[PET-OMAD-S (machine-learned potential)] Sc3InBN5 [Imm2]: lowest optical phonon frequency at Γ (imaginary shown as negative) = -694.0 cm-1
[r²SCAN+rVV10] Ba2ScAg3Sb4 [P-4m2]: product of resistivity and electron mean free path along the least favourable axis = 141 ×10⁻¹⁶ Ω m², transport spin polarization = -20 %
[DFT-r2SCAN] Ge7Si25(001) surface [P1, no. 1], terminated by GeSi3 over GeSi3 and 4 Si, from the bulk band edges: surface electron affinity (EA) = 4.5 eV
[DFT-r2SCAN] TiTaNbIr [F-43m, no. 216], (001)-plane biaxial strain: -0.5%: lowest optical phonon frequency at Γ (imaginary shown as negative) = 154.7 cm-1
[DFT-r2SCAN] TiTaIrPt [I-4m2, no. 119]: net magnetization = 0.0 Bohr magnetons per atom
[DFT (LDA)] Ca2AgGa [Fm-3m, no. 225] (remark: without LO-TO splitting): maximum zone-center phonon frequency (no LO-TO splitting) = 203 cm-1
[r²SCAN+rVV10 with HSE06 band edges] Fd-3m Ge(100) on Fmmm Rb2P3(011): barrier height for holes going from Ge to Rb2P3 = 0.647 eV, barrier height for electrons going from Rb2P3 to Ge = -0.0384 eV
[self-consistent phonons (a learned potential corrected by r²SCAN+rVV10, on DFT's structure as the potential relaxed it when warm)] NaIrSe2 [Fd-3m]: vibrational contribution to the free energy at 300 K by SCPH with an interatomic potential corrected to the r2SCAN level = -21.0 meV per atom, equilibrium volume at 300 K (SCPH, r2SCAN-corrected MLIP) = 19.93 Å³ per atom, anharmonicity measure σ at 300 K from SCPH with an r2SCAN+rVV10-corrected potential = 0.21
[DFT-r2SCAN] Sr8CuAg2 [Cm]: net magnetization = 0.1 Bohr magnetons per atom
[r²SCAN+rVV10 with HSE06 band edges] SiO2(100) (I-42d)/rhombohedral RhF3(10-14) heterointerface: barrier height for holes going from SiO2 to RhF3 = -2.30 eV, barrier height for electrons going from RhF3 to SiO2 = 2.32 eV
[r²SCAN+rVV10] Sn4BiSb2 [R-3m, no. 166]: DOS at EF with SOC = 0.36 per eV per atom
[DFT-r2SCAN] Y4W2Zn3C3 [C2/c, no. 15]: product of resistivity and electron mean free path along the least favourable axis = 53.1 ×10⁻¹⁶ Ω m²
[DFT-r2SCAN] ZrVTe4, 2D slab: cell length a = 3.828 Å, b = 6.657 Å, height difference Δz between the highest and lowest atoms = 3.604 Å
[GFN1-xTB (tight binding)] GeSi3 [P2/m], -0.5% biaxial strain in the (010) plane: V/N = 22 Å³ per atom
[HSE06 + SOC] cubic K2LiAlF6 [Fm-3m, no. 225], n-type carriers: max. power factor/τ (T = 300 K) = 3.1 ×10¹⁰ W/(m K² s), max. power factor/τ (T = 600 K) = 8.8 ×10¹⁰ W/(m K² s), max. power factor/τ (T = 900 K) = 16 ×10¹⁰ W/(m K² s)
[DFT-HSE06] CaPuO2(SeO3)2 [P-1]: calculated electronic band gap = 2.5 eV
[r²SCAN+rVV10 with HSE06 band edges] InGa2Te3 [C2/m, no. 12], point defect V_Te, Wyckoff 4i, x = 0.47, y = 0, z = 0.68, growth conditions giving the defect its lowest formation energy: defect formation energy ΔHD,q (q = +2, EF = EV) = 1.34 eV, defect formation energy ΔHD,q (q = 0, EF = EV) = 1.28 eV, defect formation energy ΔHD,q (q = -1, EF = EV) = 2.34 eV, defect formation energy ΔHD,q (q = -2, EF = EV) = 3.57 eV
[r²SCAN with HSE06 band edges] wurtzite-stannite Cu2CdGeS4 [Pmn21], Cd vacancy, in the growth that favours it most (remark: further charges may be stable): defect formation energy E^f for a mid-gap Fermi level = 0.93 eV
[DFT-r2SCAN] ZrCo3Al2 [P4/mmm, no. 123]: V/N = 13 Å³ per atom
[r²SCAN with HSE06 band edges] Ag3PSe4 [Pmn21, no. 31], point defect V_Ag, 4b lattice site, (x, y, z) = (0.2, 0.28, 0.38), growth limit where this defect forms most easily: defect formation energy ΔHD,q (q = 0, EF = EV) = 0.62 eV, defect formation energy ΔHD,q (q = -1, EF = EV) = 0.73 eV
[r²SCAN+rVV10] Cu2InGaTe4 [I-42m], at 600 K: κ_lat = 4.1 W/(m K), phonon thermal conductivity of the isotopically pure crystal = 4.1 W/(m K), κL at 100 nm grain size = 2.3 W/(m K), lattice contribution to the thermal diffusivity = 2.8 mm²/s, constant-volume volumetric heat capacity ρc_v = 1.45 MJ/(m³ K), heat-capacity-weighted phonon–phonon linewidth in per cent of frequency = 3.5
[r²SCAN+rVV10] C10H10CuN4O6 [P21/c, no. 14]: Cu-site Vzz = -13.8 ×10²¹ V/m², Cu-site field-gradient asymmetry parameter = 0.18, Cu quadrupolar coupling magnitude = 73.3 MHz, highest NQR transition frequency for Cu = 36.8 MHz
[HISS] Y4PdAg2Ga [R-3m], (10-10) surface, 5.8 Å film: workfunction = 3.3 eV
[DFT-r2SCAN] HfPd2 [I4/mmm, no. 139]: mass density = 12.91 g/cm^3, signed distance to the hull of all other phases (positive above) = 8 meV per atom, E_coh per atom = 5.70 eV atom⁻¹, Fermi-level density of states = 0.58 per eV per atom
[DFT-r2SCAN] SrAu2In [P63/mmc, no. 194]: DOS at EF with SOC = 0.41 per eV per atom
[DFT-r2SCAN] LaP3O9·3H2O [P-6, no. 174]: energy above the hull (EAH) = 32 meV per atom, E_coh per atom = 4.87 eV atom⁻¹, mass density = 2.97 g/cm^3
[r²SCAN+rVV10] K2MgSnS4 [I-4]: effective mass of electrons in the (001) plane = 0.46 m₀, electron effective mass along c = 0.49 m₀
[HSE06 + SOC] Sn2GeF6 [P-1, no. 2], n-type carriers: S (300 K, doping 1e+18 cm⁻³) = -523 uV/K, S (300 K, doping 1e+19 cm⁻³) = -326 uV/K, S (300 K, doping 1e+20 cm⁻³) = -146 uV/K, S (300 K, doping 1e+21 cm⁻³) = -48 uV/K
[DFT-r2SCAN] ordered W0.5Mo0.5 [P4/nmm, no. 129] (remark: metallic, and in good metals electrons carry most of the heat): carrier thermal conductivity at 300 K according to the Wiedemann–Franz law = 120 W/(m K), Pugh's ratio B/G = 2.08, longitudinal sound velocity vL = 5.76 km/s, shear-wave speed cs = 3.12 km/s, mean sound speed = 3.48 km/s, Debye temperature = 413 K, lower limit of lattice thermal conductivity = 1.1 W/(m K)
[r²SCAN with HSE06 band edges] Cu2AlBS4 [I-4], Mg on Cu's site, site 2c at 0 0.5 0.25, in the growth that favours it most (remark: further charges may be stable): defect formation energy E^f for a mid-gap Fermi level = 1.45 eV
[DFT-r2SCAN] Ti8WSn2 [Immm, no. 71]: Ti–W nearest-neighbor distance = 2.48 Å, nearest-neighbour Ti–Ti distance = 2.77 Å, Ti–Sn nearest-neighbor distance = 2.86 Å
[DFT-r2SCAN] YIrAl2 [Cmcm, no. 63]: Fermi-level density of states = 0.60 per eV per atom